Simulation summary

According to PBEsol, MoPd4Au3 (space group I4/mmm) has a unit cell volume of 247.4 Å³ and a number of atoms in the cell of 16.

At the r2SCAN level, W2C (space group Pbcn) shows a unit cell volume (12 atoms) of 148.7 Å³.

According to r2SCAN, NaBa2IrO6 (space group Fm-3m) has a volume of the conventional unit cell (Z = 4) of 567.2 Å³.

At the PBEsol+D3(BJ) level, Li2ZnGeO4 (space group C2/m) shows a cell volume V of 139.8 Å³ and a number of formula units Z of 2.

At the r²SCAN+SOC level, MgIr<sub>2</sub>Sn<sub>2</sub> (space group #164) shows a cell volume (Z = 1) of 94.00 Å³.

At the PBEsol level, Ti<sub>2</sub>Nb<sub>5</sub> (space group #12) shows a unit cell volume (Z = 2) of 240.7 Å³.

At the r2SCAN level, TiNb2C3 (space group C2/m) shows a unit-cell volume (24 atoms) of 261.6 Å³ and a volume per atom of 10.90 Å³.

At the r2SCAN level, Co<sub>2</sub>FeSb (space group #225) shows a volume of the conventional unit cell (Z = 4) of 214.9 Å³.